With PBEsol+DMFT, we obtain for FeCo2S4 in C2/m a theoretical band gap of 0.00 eV.